Simulation summary

compound & symmetry & system & method & exfoliation energy from HSE06 with the Tkatchenko–Scheffler correction [meV Å⁻²] \\
\hline
rhombohedral Cu$_2$TcCl$_6$ & R$\bar{3}$ & scheme: MBD-FI, parts: layers & HSE06+TS (on r2SCAN+rVV10's structures) & 20.9 \\